Simulation summary

[r2SCAN+U] strontium zirconium tungsten oxide Sr2ZrWO6 (P-1): splitting between the top valence band and the next same-spin band = 0.02 eV
[r2SCAN+rVV10] AgAlGeTe4 (I-4): one-dimensional r.m.s. amplitude of vibration of silver atoms at 0 K = 0.050 angstrom, one-dimensional r.m.s. amplitude of vibration of aluminum atoms at 0 K = 0.056 angstrom, one-dimensional r.m.s. amplitude of vibration of germanium atoms at 0 K = 0.044 angstrom, one-dimensional r.m.s. amplitude of vibration of tellurium atoms at 0 K = 0.042 angstrom